With r²SCAN+rVV10, we obtain for Ba3P2Se8 [P21/c] a distance to the convex hull of 7 meV per atom, a cohesive energy per atom of 4.03 eV per atom and a theoretical density of 4.83 g/cm^3. With r²SCAN+U, we obtain for Fe2GeO5 [P-1] a distance to the convex hull of 28 meV per atom and a theoretical density of 4.95 g/cm^3.